First-principles data

r2SCAN predicts that rhombohedral LuFe₃ [R3̄m] has a self-consistent anisotropy field in r2SCAN of -3.2 T, a self-consistent magnetic hardness κ in r2SCAN of 0.00, a self-consistent bound on the energy product in r2SCAN of 0 kJ/m³ and a magnetisation μ0M in r2SCAN of 1.27 T.